Formula; Symmetry; Functional; Remark; Net moment per formula unit [μB]
tetragonal CoIr3; I4/mmm, No. 139; DFT-PBEsol; -; 1.19
TbTm4OsTe4; P21/m; r2SCAN+rVV10; 4f moments left out; 0.00
monoclinic Cs3Np2ScSe6; C2/m, No. 12; r2SCAN+rVV10; -; 8.00
Ba7Sr8VO16; R-3m; r2SCAN0; the magnetic order is undecided; 0.00
monoclinic As12Ir2LaMn2; C2/m, No. 12; DFT-PBEsol; another spin order may be lower; 0.99
monoclinic HfO6RuSr2; C2/m, No. 12; DFT-PBE; another spin order may be lower; 2.0
rhombohedral Bi2FeGaO6; R3, No. 146; r2SCANh; -; 0.00
tetragonal AgCoIrTi; P4222, No. 93; r2SCAN+rVV10; "doubtful; another spin order may be lower"; 1.02
AlMn; Pm-3m; DFT-PBEsol; not the ground state; 0.00
tetragonal O6PbRu2Sr; I-42m, No. 121; DFT-PBE; another spin order may be lower; 3.55
tetragonal CdF2; I41/amd, No. 141; r2SCAN+D4; -; 0.00
triclinic Cs2O13S4; P-1, No. 2; r2SCAN+rVV10; -; 0.00